Simulation summary

When cubic SnTe is calculated with G0W0 from HSE06 with spin-orbit coupling, the E<sub>inv</sub> (G0W0, negative for inverted bands) is 0.01 eV, the energy margin of the class assignment at the G0W0 level is 0.01 eV and the lasting inversion energy E<sub>inv</sub> at the G_0W_0 level is 0.01 eV.